First-principles data

crystal	symmetry	theory	result
Zn2NaKAs2	P-3m1	SOGGA	θ_D from the mean sound velocity 293.4 K
Ga2CoSe4	I-4	DFT-r2SCAN	pressure coefficient of the band gap dE_g/dP -35.6 meV/GPa; calculated hydrostatic deformation potential of the gap (dE_g/dlnV) 1.56 eV; calculated dE_g^dir/d ln V 0.66 eV; log-log slope of magnetic moment versus volume 0.13; bulk modulus of elasticity 43.7 GPa